{"formula": "BaSn2O3", "sg": "C2/c, No. 15", "case": "O self-interstitial", "xc": "r2SCAN with HSE06 band edges", "remark": "further charges may be stable", "0–0 transition energy for hole capture starting from charge state -2 [eV]": 0.98, "Franck-Condon shift dFC for capture of a hole by a center of charge -2 [eV]": 0.52, "average phonon energy ⟨ħω⟩ for hole trapping at a defect of charge -2 [meV]": 22, "lower limit on the Huang–Rhys factor for hole capture by a center of charge -2": 23.7, "ΔEb (classical, nonradiative hole capture, q = -2) [eV]": 0.10, "emission peak energy for radiative hole capture in charge state -2 [eV]": 0.46}